First-principles data

r2SCAN+rVV10 shifted to the HSE06 gap run on Al2Se2S (Imm2) finished: threshold energy for direct absorption of 1 per micrometer = 3.78 eV, calculated energy difference ΔE (absorption onset minus band gap) = 0.61 eV, threshold energy for direct absorption of 10 per micrometer = 4.79 eV, absorption coefficient at 589 nm from direct transitions = 0.00 per μm, ideal solar cell efficiency for a 0.5 μm thick absorber with direct absorption only = 0.4 %
DFT (r2SCAN) run on Ba3GeTe4 (P4/mmm) finished: volume per atom = 40 Å³ per atom
DFT (r2SCAN) run on ScTaSn (P4/nmm) finished: N(E_F) including spin-orbit coupling = 0.65 per eV per atom
r2SCAN+rVV10 run on NbRh3(111)/MgB9N(0001) junction (remark: this method failed a lab check: work of separation) finished: work of interfacial separation = 5.59 J/m²
hybrid DFT (HSE06) run on Cd2Gd2NiPtGe4 (C222) finished: calculated E_gap = 0.0 eV
ensemble Monte Carlo (on r2SCAN's valleys corrected by HSE06) run on MgZn2Te3 (Cc) finished: average electron transit velocity for the first 50 nm traveled in a 100 kV/cm field = 3.25 10⁷ cm/s, electron drift velocity under an applied field of 100 kV/cm = 0.77 10⁷ cm/s
r2SCAN+rVV10 run on Sr3SbAs (P2_1/c) finished: stiffness matrix element C11 = 80.5 GPa, stiffness matrix element C12 = 20.6 GPa, stiffness matrix element C13 = 18.6 GPa, stiffness matrix element C22 = 60.2 GPa, stiffness matrix element C23 = 22.1 GPa, stiffness matrix element C33 = 50.0 GPa
rVV10 run on CS14 (R-3m), under 1.5 GPa pressure (remark: without LO-TO splitting) finished: highest-frequency Γ mode without LO–TO splitting = 1483 cm^-1
hybrid DFT (HSE06) run on β-SrCN2 (R-3m) finished: calculated E_gap = 4.4 eV
r2SCAN+rVV10 run on CeCdCl6 (C2/m) finished: valence band effective density of states N_v at room temperature = 2.7e+20 cm⁻³, VB1–VB2 splitting = 0.00 eV
DFT (r2SCAN) run on B-type Sc2O3 (C2/m), at 600 K finished: lattice component of thermal conductivity (κ_l) = 3.5 W m⁻¹ K⁻¹, lattice thermal conductivity κ_pure of isotopically pure material = 3.5 W m⁻¹ K⁻¹, lattice thermal conductivity at a grain size of 100 nm = 3.1 W m⁻¹ K⁻¹, lattice thermal diffusivity (D_lat) = 1.0 mm²/s, heat capacity at constant volume (C_v) = 3.47 MJ/(m³ K), anharmonic phonon linewidth as a percentage of phonon frequency (weighted by heat capacity) = 6.3
DFT (r2SCAN) run on Mn2Hf3MoN3 (P4/nmm) (remark: the magnetic order is undecided) finished: magnetic moment = 0.1 μB/atom
DFT (r2SCAN) run on RbV2SbO8 (Pnma) finished: minimum vanadium–oxygen bond distance d_min = 1.59 angstrom, minimum antimony–oxygen bond distance d_min = 1.97 angstrom, minimum rubidium–oxygen bond distance d_min = 2.82 angstrom
DFT (r2SCAN) run on RhIr3 (Pm-3m) finished: optical absorption per unit volume of a small spherical particle in water between 400 and 700 nm = 6.5 μm²/μm³, optical absorption per unit volume of a small spherical particle in water between 700 and 1350 nm = 1.8 μm²/μm³
DFT (r2SCAN) run on Ca3Mg2 (P4/mbm) finished: stiffness matrix element C11 = 36.3 GPa, stiffness matrix element C12 = 17.2 GPa, stiffness matrix element C13 = 20.2 GPa, stiffness matrix element C33 = 27.6 GPa, stiffness matrix element C44 = 19.0 GPa, stiffness matrix element C66 = 12.9 GPa
r2SCAN+rVV10 run on 91.9HfO2–8.1La2O3 glass (mol%) (remark: a learned potential made the glass) finished: harmonic vibrational heat capacity per unit mass at 500 K = 0.323 J g⁻¹ K⁻¹, harmonic vibrational heat capacity per unit mass at 600 K = 0.333 J g⁻¹ K⁻¹